Computed values

cubic MnV₂O₄ | r²SCAN | bulk elastic modulus 177 GPa
CeAc₂UN₄ in P2/m | r²SCAN | density of states at the Fermi energy including spin-orbit interaction 0.48 per eV per atom
P21/m HfSe3(001) on Pm-3m Sr3BiN(110) | r2SCAN+rVV10 | work per unit area to separate the interface into two free surfaces 0.882 J m-2 | closest atomic contact across the interface 3.17 Å | interface dipole 2.84 eV
Fe₂CoSn in F-43m | r²SCAN | 11 component of the elastic stiffness tensor in Voigt notation 188 GPa | 12 component of the elastic stiffness tensor in Voigt notation 137 GPa | 44 component of the elastic stiffness tensor in Voigt notation 105 GPa
MoPt2-type VPt2 in Immm, -2.25% biaxial strain in the (010) plane, other dimensions held | r²SCAN | wavenumber of the lowest-lying optical phonon at the Brillouin zone centre (negative if imaginary) 116.9 cm-1
chalcopyrite ZnGeP₂, C substitutional on P | HSE06 | acceptor ionization energy (0/-) 0.03 eV | acceptor level (0/-) below E_c 1.86 eV
BaAgSb in I4₁md | HSE06 | computed E_g^dir 0.81 eV | computed band gap including spin-orbit coupling 0.68 eV | computed E_g^dir (with SOC) 0.79 eV
Cd5TeS4 in I-4 | r2SCAN+rVV10 | shear elastic modulus 16 GPa | Young's modulus E 43 GPa
P-3m1 CaMg2Bi2(0001) on P-3m1 CaCd2P2(0001) | r2SCAN+rVV10 with HSE06 band edges | valence band offset (CaMg₂Bi₂ relative to CaCd₂P₂) 0.91 eV
Ca₂AlF₈ in C2/m | HSE06 | E_f -3.4 eV/atom
Ca₂Au₇Zn₁₂ in P-3 | r²SCAN | density of states at the Fermi energy 0.31 per eV per atom
Mg₁₀ZnIn₆ in P-31m | r²SCAN | E_f -0.1 eV/atom
LaAuCuGa in R3m, on the lattice of LaNiCuGa | r²SCAN | basal-plane ρλ 9.613 10⁻¹⁶ Ω m² | ρ_0 × λ (∥ c) 28.31 10⁻¹⁶ Ω m²
LiY(CN2)2 in Pbcn | r²SCAN | bulk elastic modulus 40 GPa
AgPtAsS2 in Cmc21, (100) surface, ending in AgPtAsS2 over AgPtAsS2 | r²SCAN | mean of the two principal surface stresses (tension positive) 0.9 N/m
Hg₇Se₆Te in R3m, at 2 GPa | r²SCAN | volumetric strain -3.697 %
CaIr₂Ga₂ in P4/nmm | r²SCAN | bare intraband plasma frequency ħω_p 3.86 eV | unscreened plasma energy (minimum over polarisation directions) 2.49 eV | lowest plasmon energy 13.76 eV | plasmonic quality factor −ε_1/ε_2 at 633 nm 0.13 | solar absorptance at zero transmittance 39 % | T_vis of a 10 nm film 21 %
Hf₃N₂ in R-3c | r2SCAN+rVV10 | shear elastic modulus 142 GPa | Young's modulus E 352 GPa
Ag2NiAl4 in R-3m | r²SCAN | calculated density 5.736 g cm⁻³ | average nearest-neighbor distance ⟨d_NN⟩ 2.588 Å | a 4.277 Å | unit-cell edge length c 20.96 Å | average distance from the Ag site to its 8 nearest neighbors 2.620 Å
GdLuAs₂ in R-3m | r²SCAN | saturation magnetisation μ_0M_s 0.84 T | Fermi-level spin polarization 34 %
Pd₆CuAs in I4/mmm | r²SCAN | minimum Pd–As interatomic distance 2.57 Å | minimum Pd–Cu interatomic distance 2.57 Å | Pd–Pd nearest-neighbor distance 2.78 Å
K₆MgCl₈ in Fm-3m, temperature: 300 | Boltzmann equation in the hybrid HSE06 | κ_l,avg (HSE06, T = 300 K) 0.96 W/(m K) | lowest directional lattice thermal conductivity at 300 K from the Boltzmann transport equation with HSE06 0.96 W/(m K) | max-to-min anisotropy ratio of the phonon thermal conductivity at 300 K from HSE06 BTE calculations 1.00 | HSE06 mean relative line width of the phonon modes at 300 K from the Peierls-Boltzmann equation 6.12 % | relative weight of the Wigner coherence term in κ_lat at 300 K (BTE with the HSE06 hybrid functional) 30.00 %
LaGaF in R-3m | r²SCAN | occupation n_4p per Ga atom 2.2 | normalized first moment of the occupied Ga 4p projected density of states about the VBM -1.97 eV | occupation n_2p per F atom 5.5 | normalized first moment of the occupied F 2p projected density of states about the VBM -7.20 eV
orthorhombic GeAsSe (001) with a fcc Al (111) overlayer, lattice match 2 | r2SCAN+rVV10 | closest atomic contact across the interface 2.45 Å | interface dipole -0.520 eV